Calculated properties

When Rb<sub>3</sub>Tl<sub>3</sub>CdF<sub>8</sub> (space group R-3m, no. 166) is calculated with DFT-r2SCAN, the volume is 22.4 Å³/atom.